DFT results

[PET-OMAD-S (machine-learned potential)] BaAgTeF in P4/nmm, No. 129: elastic stiffness coefficient c44 = 15.47 GPa, Hill-averaged Poisson ratio = 0.343, polycrystalline longitudinal sound velocity = 3.109 km/s, aggregate shear-wave velocity V_S = 1.520 km/s, θ_D from elastic constants = 176.2 K